Simulation summary

r²SCAN+rVV10 with HSE06 band edges gives single-layer SnS2 contacted by TaC (100) (remark: the sheet didn't stay whole; this method failed a lab check: a barrier's change between two contacts, against spectra) an electron barrier of 0.061 eV and a hole barrier of 2.402 eV.
r²SCAN+rVV10 with HSE06 band edges predicts that CaF2 (110) with a Co (0001) overlayer has an electron barrier of 4.36 eV.
r²SCAN+rVV10 with HSE06 band edges predicts that I4/mcm Hf2Si(101) on F-43m ZnSe(110) (remark: this method failed a lab check: a barrier's change between two metals on one substrate) has an electron barrier of 1.04 eV and a hole barrier of 1.30 eV.
r²SCAN predicts that interstitial Cl at the Al(001)/Ge(001) interface (1.55 × 10¹⁴ atoms per square centimeter) (remark: another sort of site lies lower; a lone dopant may differ; an idealized interface; this method failed its lab check) has an electron barrier of 0.24 eV and a hole barrier of 0.11 eV.
r²SCAN predicts that Ge_Si substitutional impurity at the NiSi(001)∥Si(001) interface (1.12 × 10¹⁴ atoms per square centimeter) (remark: an idealized interface; this method failed its lab check) has an electron barrier of 0.66 eV and a hole barrier of 0.12 eV.
r²SCAN+rVV10 with HSE06 band edges predicts that a film of cubic Ta (110) on orthorhombic P2O5 (100) (remark: this method failed a lab check: a barrier's change between two metals on one substrate) has an electron barrier of 0.812 eV and a hole barrier of 6.79 eV.
r²SCAN+rVV10 with HSE06 band edges gives a film of orthorhombic YGe (010) on SiO2 (100) (P41212) (remark: this method failed a lab check: a barrier's change between two metals on one substrate) an electron barrier of 2.67 eV and a hole barrier of 4.88 eV.
r²SCAN with HSE06 band edges gives an ErSi contact on AlP (110) (remark: this method failed a lab check: a barrier's change between two contacts on one III–V crystal; this method failed a lab check: a barrier's change between two nitrides or other such compounds on Si or Ge; 4f levels left out) an electron barrier of 0.47 eV and a hole barrier of 1.79 eV.
r²SCAN with HSE06 band edges gives an YAu contact on ZnTe (001) (remark: this method failed its lab check) an electron barrier of 0.74 eV and a hole barrier of 1.22 eV.
r²SCAN+rVV10 with HSE06 band edges gives a film of cubic Na (111) on orthorhombic AgCu2PS4 (110) (remark: this method failed a lab check: a barrier's change between two metals on one substrate) an electron barrier of 0.47 eV and a hole barrier of 2.03 eV.
r²SCAN with HSE06 band edges gives an In contact on AlAs (110) (remark: this method failed a lab check: a barrier's change between two contacts on one III–V crystal; this method failed a lab check: a barrier's change between two nitrides or other such compounds on Si or Ge) an electron barrier of 1.15 eV and a hole barrier of 0.85 eV.
r²SCAN+rVV10 with HSE06 band edges gives a film of orthorhombic Cu3Ge (100) on tetragonal AlInP2 (100) [zincblende (110)] (remark: this method failed a lab check: a barrier's change between two metals on one substrate) an electron barrier of 0.893 eV and a hole barrier of 1.29 eV.